AgAu4Ta (P4/mmm) was studied in r2SCAN meta-GGA, where its cell volume per atom equals 17.5 Å^3/atom.

Within r2SCAN meta-GGA, the Bi4Rh3Ni3Y6Sb2(100) surface (Pmm2) (no spin) is found to have a surface energy per unit area of 1.15 J m⁻².

Within DFT (PBEsol), Pd2MnSc (P4/mmm) (remark: relaxed again into space group Pmmm) is found to have an electrical resistivity due to phonon scattering at 300 K along the least resistive direction of 9.47 μΩ-cm, an absolute value of the average spin polarisation of the phonon-limited current of 0.00 % and a maximum current spin polarization in any direction (electron–phonon scattering only) of 0.00 %.

Within r2SCAN meta-GGA, Ir3ZnSr4O12 (P-1) is found to have an E_f of -1.90 eV atom⁻¹.

Within HSE06+SOC, electrons in RhSb2 (P21/c) is found to have a S at carrier concentration 1e+18 cm⁻³ and T = 600 K of 16 μV/K, a S at carrier concentration 1e+19 cm⁻³ and T = 600 K of -101 μV/K, a S at carrier concentration 1e+20 cm⁻³ and T = 600 K of -236 μV/K and a S at carrier concentration 1e+21 cm⁻³ and T = 600 K of -109 μV/K.

NaCdInCl6 (P-31c) was studied in r2SCAN+rVV10, where its nearest-neighbour bond length d(In–Cl) equals 2.53 Å, its nearest-neighbour bond length d(Cd–Cl) equals 2.62 Å and its nearest-neighbour bond length d(Na–Cl) equals 2.80 Å.

C12H28O4P2PtS4 (P-1) was studied in r2SCAN+rVV10, where its B_0 equals 10 GPa.

Within MACE-MPA-0 (machine-learned potential), NbTiC2 (Pmm2) is found to have a cell volume per atom of 11.3 Å^3/atom.

Within r2SCAN meta-GGA, LaYPt2Ga2 (P-3m1) is found to have an unscreened Drude plasma frequency ħω_p of 4.26 eV, a lowest principal unscreened plasma frequency of 4.10 eV, a position of the lowest plasmon resonance of 12.89 eV, a Q_LSP (−ε′/ε″) at 633 nm of 0.44, a solar absorptivity of the opaque material of 42 % and a daylight transmission at 10 nm thickness of 44 %.

Within r2SCAN shifted to the HSE06 gap, Sm3NaGeS7 (P63) (remark: 4f levels left out) is found to have an E_onset (direct absorption, α = 1/μm) of 3.40 eV, a calculated absorption onset energy minus bandgap of 0.38 eV, an E_onset (direct absorption, α = 10/μm) of 3.66 eV, a direct-transition absorption coefficient α(589 nm) of 0.00 per μm and an ideal solar conversion efficiency of a 0.5 micron thick PV cell without phonon-assisted absorption of 1.8 %.

Si on Hf's site in HfSiO4 (I41/amd) was studied in r2SCAN meta-GGA, where its (+/0) defect level above the top of the valence band equals 0.08 eV, its acceptor ionization energy (0/-) equals 4.33 eV and its (-/2-) defect level above the top of the valence band equals 4.79 eV.

GaNbTiN (P-6m2) was studied in r2SCAN meta-GGA, where its average Bader volume per Ti atom equals 9.6 Å3, its average Bader volume per Nb atom equals 14.1 Å3, its average Bader volume per Ga atom equals 19.5 Å3 and its average Bader volume per N atom equals 10.6 Å3.

non-crystalline Si0.61Y0.39O1.119N0.457 was studied in r2SCAN with HSE06's shift (remark: a learned potential made the glass), where its calculated Tauc band gap equals 4.926 eV and its optical constant n at 633 nm equals 1.876.

AgPd3Ti2 (P4/mmm) was studied in r2SCAN meta-GGA, where its occupation n_3d per Ti atom equals 2.7, its occupied Ti 3d band centre relative to E_F equals -2.39 eV, its occupation n_4d per Pd atom equals 9.3, its occupied Pd 4d band centre relative to E_F equals -3.71 eV, its occupation n_4d per Ag atom equals 9.8 and its occupied Ag 4d band centre relative to E_F equals -4.62 eV.

NiCs5As2 (P-3m1) was studied in r2SCAN meta-GGA, where its net magnetic moment μ equals 0.00 Bohr magnetons per atom.

Within HSE06+SOC, p-type carriers in C6H12Cl2GeSe2 (Cmc21) is found to have a S at carrier concentration 1e+18 cm⁻³ and T = 900 K of 730 μV/K, a S at carrier concentration 1e+19 cm⁻³ and T = 900 K of 532 μV/K, a S at carrier concentration 1e+20 cm⁻³ and T = 900 K of 332 μV/K and a S at carrier concentration 1e+21 cm⁻³ and T = 900 K of 124 μV/K.

the zirconia/IrRu interface was studied in r2SCAN meta-GGA (remark: a learned potential made the glass), where its work function of the separated electrode equals 4.696 eV and its ideal work of separation with unrelaxed surfaces equals 2.225 J m⁻².

Within PET-OMat-S (machine-learned potential), iron dicarbide (Pmmn) is found to have a maximum zone-centre vibrational frequency of the computational cell of 1489 cm⁻¹.

Y2MgPd2 (P4/mbm) was studied in r2SCAN meta-GGA, where its average QTAIM charge of Y equals 1.62 e, its average QTAIM charge of Mg equals 1.02 e and its average QTAIM charge of Pd equals -2.13 e.

Within r2SCAN+rVV10, P-6m2 NbN(10-10) on F-43m ZnSe(110) (remark: this method failed a lab check: work of separation) is found to have an interfacial work of separation of 0.35 J m⁻².

Au2CaGe2 (I4/mmm) was studied in r2SCAN meta-GGA, where its resistivity–mean free path product along the worst axis equals 17.1 ×10⁻¹⁶ Ω m².

The (010) surface of TaNi4Ga (C2/m) (3.9 Å film) was studied in DFT (PBEsol), where its surface energy per unit area equals 2.78 J m⁻².

Within r2SCAN meta-GGA, BiPt2Ca8 (C2/m) is found to have a density of states at the Fermi energy of 0.51 per eV per atom.

IrInSr2O6 (C2/m) was studied in PBEsol+U, where its high-frequency relative permittivity equals 8.80, its ε_ionic equals 12.9, its index of refraction equals 2.97, its birefringence δ equals 0.285, its reflectance in the transparent region below the gap equals 0.246 and its electronic contribution to the polarizability equals 22.4 Å³ per formula unit.

HgIrF6 (R-3) was studied in r2SCAN meta-GGA, where its E_f equals -1.65 eV atom⁻¹.

Within r2SCAN meta-GGA, IrRuBa3LiO9 (P63mc) is found to have a magnitude of the spin contribution to the ruthenium magnetic moment in the presence of SOC of 1.29 μ_B, a magnitude of the spin contribution to the iridium magnetic moment in the presence of SOC of 0.93 μ_B and a total m_s (with SOC) of 0.12 μB per formula unit.

Within HSE06 hybrid DFT, Ti3AsO2 (P-3m1) (on the lattice of Ti3PO2) is found to have a density of states N(E) averaged over approximately E_F ± 0.2 eV of 0.557 states/eV per atom.

Within r2SCAN meta-GGA, LaNi2Ga3 (Cmcm) is found to have an elastic tensor component C44 of 60.3 GPa, an elastic tensor component C55 of 57.3 GPa and an elastic tensor component C66 of 52.5 GPa.

Within r2SCAN+rVV10, the (010) surface of Ba2CaIn2P4 (C2/m) (ending in Ba2CaIn2P4 over Ba2CaIn2P4) is found to have an outward shift δz of outer Ca atoms with respect to mid-slab of -0.26 Å, an outward shift δz of outer Ba atoms with respect to mid-slab of -0.07 Å and an outward shift δz of outer In atoms with respect to mid-slab of 0.64 Å.

D019 Mg3Y was studied in r2SCAN meta-GGA, where its small-sphere absorption in water over the 400–700 nm range equals 22 μm²/μm³ and its small-sphere absorption in water over the 700–1350 nm range equals 5.3 μm²/μm³.

Ba4SbTe2Br (I4/mmm) was studied in HSE06 hybrid DFT, where its elastic stiffness c33 equals 52.45 GPa, its elastic stiffness c44 equals 10.95 GPa, its ν_VRH equals 0.252, its polycrystalline P-wave velocity equals 3.160 km s⁻¹, its S-wave velocity of the polycrystalline material equals 1.820 km s⁻¹ and its Debye temperature Θ_D from the average sound velocity equals 171.7 K.

InSrLiO3 (P21/m) was studied in r2SCAN meta-GGA, where its E_hull equals 29 meV per atom, its cohesive energy of the solid equals 4.65 eV atom⁻¹ and its mass density equals 5.47 g/cc.